DFT results

HSE06 hybrid DFT predicts that Y$_3$AlO$_6$ (No. 36) has a calculated direct band gap of 6.21 eV and a calculated electronic band gap E$_g$ with SOC included of 6.07 eV. r2SCAN meta-GGA predicts that Y$_2$HfGe$_2$ (No. 127) has a density of states at the Fermi energy including spin-orbit interaction of 0.62 per eV per atom. r²SCAN+rVV10 gives the LiGaO$_2$(010)/Mo(110) interface (remark: the interface didn't stay intact; this method failed a lab check: a work of adhesion's change between two substrates) a work of separation W$_{sep}$ of 2.17 J m-2, a work of adhesion (capped at twice the metal surface energy) of 2.17 J m-2 and a θ$_c$ of 111 degrees. r²SCAN+rVV10 shifted to the HSE06 gap gives ZnSnSbAs (No. 9) a calculated absorption onset relative to the band gap of 0.16 eV, a direct absorption onset at α = 10 μm⁻¹ of 1.68 eV, a direct-transition absorption coefficient α(589 nm) of 38 per μm and a limiting efficiency of a 0.5-micrometre-thick solar cell based on the direct absorption spectrum of 13.9 %. r2SCAN meta-GGA predicts that BeCdZnTe$_2$Se (No. 5) has a calculated minimum direct band gap of 1.732 eV. r2SCAN meta-GGA predicts that a (100)-oriented surface of pyrite-type SiN$_2$ has an E$_{surf}$ of 2.5 J m-2. r2SCAN meta-GGA gives Mg$_3$Hg$_2$Be$_5$F$_{20}$ (No. 88) (gap: HSE06, wavelength: 589, thickness: 500) a calculated E$_P$ at the smallest direct gap of 0.00 eV. HSE06 hybrid DFT gives Fe$_2$CrTi$_3$(PO$_4$)$_6$ (No. 1) a magnitude of the largest Fe magnetic moment within atomic spheres of 3.56 μ_B, a magnitude of the largest Cr magnetic moment within atomic spheres of 2.42 μ_B and a magnitude of the largest Ti magnetic moment within atomic spheres of 0.67 μ_B. r²SCAN+rVV10 with HSE06 band edges predicts that $\mathrm{Li_{Cd}}$ in Cd$_2$Sn$_2$SbP$_3$ (No. 5) has an E(0/-1) - E$_{VBM}$ of 0.03 eV and an E$_{CBM}$ - E(0/-1) of 0.78 eV. r²SCAN + spin-orbit coupling gives K3La2AcS6 (C2/m) a spin splitting of the valence band of 0.00 meV, a spin-splitting coefficient α$_{VB}$ of 0.00 eV Å, a conduction band spin-splitting energy of 0.00 meV and a k-linear conduction-band spin-splitting coefficient of 0.00 eV Å. r²SCAN+rVV10 gives a (001)-oriented surface of BaIn$_2$Se$_4$ (No. 70) (top layer half a plane of Ba, then Se, In$_2$Se$_2$, Se, Ba and Se) a mean specific surface energy of 0.53 J m-2, an occupied surface-state energy relative to the VBM of 0.45 eV and a tensile surface stress averaged over both faces and all in-plane directions of -0.1 N/m. DFT (PBEsol) gives Fr$_2$WOCl$_5$ (No. 107) (remark: without LO-TO splitting) a highest phonon wavenumber at q = 0 (without LO–TO splitting) of 949 cm-1. r²SCAN + spin-orbit coupling predicts that Ruddlesden-Popper K$_3$Mn$_2$F$_7$ has a magneto-crystalline anisotropy energy density K$_{MCA}$ of 0.032 MJ/m³ and a magnetocrystalline energy of 0.019 meV per magnetic atom. QSGW predicts that chalcopyrite magnesium silicon arsenide (+2.25% shear strain between [100] and [001]) has a threshold energy for strong absorption (10 per micrometer) of 3.031 eV, a R(589 nm) of 27.63 %, a n(589 nm) of 3.216, an optical extinction coefficient at a wavelength of 589 nm of 0.000, a n(193 nm) of 1.780 and an optical extinction coefficient at a wavelength of 193 nm of 2.486. r2SCAN meta-GGA gives La2O (P4/mmm) a ħΩ_p of 5.3 eV, a square root of the mean-square Fermi velocity of 0.49 ×10⁶ m/s, a N(E$_F$) for both spins of 1.03 per eV per atom, a λ of 1.45, a transport electron-phonon coupling constant of 1.44 and an energy below which phonons contribute 50% of the transport coupling constant λ$_{tr}$ of 9.5 meV. TPSSh gives triclinic Ag₂CdGeSSe₃ (P1, no. 1) (remark: doubtful: it includes the strain energy of another functional's geometry) a relative energy E$_{rel}$ (reference: Cm ordering) of 0.963 meV/atom.